Simulation summary

compound & symmetry & method & result & measured \\
\hline
CrIr$_2$Al$_8$ & Immm & r2SCAN & largest spin moment within a sphere 1.33 μB & - \\
MnTi$_5$N$_6$ & C2/m & r2SCAN & largest spin moment within a sphere 3.74 μB & - \\
SrIrTeO6 & P312 & r2SCAN & largest spin moment within a sphere 0.46 μB & - \\
Nb$_2$FeGe$_2$ & C2/m & r2SCAN & largest spin moment within a sphere 1.95 μB & - \\
NiVSbO$_6$ & P$\bar{3}$1c & r2SCAN+U & largest spin moment within a sphere 1.74 μB; best other order less best altermagnet -0.6 meV per magnetic atom & - \\
CoPd4Ag & P4/mmm & r2SCAN & largest spin moment within a sphere 2.29 μB & - \\
FeV(PO$_4$)$_2$(OH)$_2$ & P$\bar{1}$ & r2SCAN+U & largest spin moment within a sphere 4.05 μB & - \\
Sc6ZrIn3 & P21/m & r2SCAN & largest spin moment within a sphere 0.39 μB & - \\
bismuth ferrite & R3m & r2SCAN+U & largest spin moment within a sphere 3.88 μB & BiFeO3 (R3c): ordered moment 3.75 μB (for Fe) \\
Mn$_2$O(PO$_4$) & Pnnm & r2SCAN+U & largest spin moment within a sphere 4.02 μB; mean spin splitting in the top 1 eV of filled states 0.002 eV; mean spin splitting in the bottom 1 eV of empty states 0.003 eV & - \\
Fe$_2$SbSe$_3$ & Pm & r2SCAN & largest spin moment within a sphere 3.01 μB & - \\
Co$_3$(P$_2$O$_7$)$_2$ & P$\bar{1}$ & r2SCAN+U & largest spin moment within a sphere 2.92 μB & - \\
Ti$_2$Co$_3$Zn & P4/mmm & r2SCAN & largest spin moment within a sphere 1.27 μB & - \\
Sr$_3$CoN$_3$ & P6$_3$/m & r2SCAN & largest spin moment within a sphere 2.19 μB & - \\
Mn2AlSi & I4/mmm & r2SCAN & largest spin moment within a sphere 2.98 μB & - \\
Ba2CoTeO6 & C2/m & r2SCAN+U & largest spin moment within a sphere 2.64 μB & - \\